monoclinic Ge$_5$Si$_5$C$_2$ (Cm, monoclinic) / DFT (r2SCAN) / unit-cell volume: 422.2 Å³ / number of atoms in the cell: 24 / volume per atom: 17.59 Å³